Calculated properties

We ran r2SCAN meta-GGA on ZrPt2Cu2 (C2/m) and found that its elastic shear modulus is 47.8 GPa, its E is 132 GPa, its Poisson ratio (ν) is 0.38, its theoretical density is 13.5 g/cc, its bulk modulus under hydrostatic loading is 186 GPa and its A_U is 5.5. When C14H17NO2 (P21) is calculated with r²SCAN+rVV10, the electron occupation of the 2p subshell per nitrogen atom is 3.3 and the VBM-referenced center of mass of the occupied N 2p partial DOS is -4.47 eV. We ran r2SCAN meta-GGA on Pd3Zn5 (Cmmm) and found that its real part of the dielectric function at 633 nm is -9.6 and its ε″(633 nm) is 9.9. When Ru4Zn3 (I4/mmm) is calculated with r2SCAN meta-GGA, the Fermi-level DOS projected onto Ru 4d orbitals (per eV per Ru atom) is 0.87 and the Fermi-level DOS projected onto Zn 3d orbitals (per eV per Zn atom) is 0.008. When Mg2Zn3Ga (Cm) is calculated with r2SCAN meta-GGA, the intraband plasma frequency is 7.30 eV, the rms band velocity at the Fermi level is 11.8 ×10⁵ m/s, the product of resistivity and mean free path is 11.2 ×10⁻¹⁶ Ω m², the lowest plasma frequency ω_p is 7.03 eV, the largest principal plasma frequency is 7.54 eV and the product of bulk resistivity and mean free path (ρ_0λ) along the optimal axis is 10.5 ×10⁻¹⁶ Ω m². When K2NbBr4F2 (C2/m) is calculated with r²SCAN+rVV10, the mean atoms-in-molecules (AIM) charge on K is 0.87 e, the mean atoms-in-molecules (AIM) charge on Nb is 2.27 e, the mean atoms-in-molecules (AIM) charge on Br is -0.65 e and the mean atoms-in-molecules (AIM) charge on F is -0.71 e. We ran DFT-LDA on TiPd5Si4 (P4/mmm) and found that its DOS near E_F (about ±0.2 eV) is 0.651 states/eV per atom and its largest atomic spin magnetic moment is 0.000 μB. We ran r²SCAN+rVV10 on orthorhombic VB(001) deposited on hexagonal MoS2(0001) and found that its shortest interatomic distance across the interface is 2.37 Å and its interfacial dipole is -0.676 eV.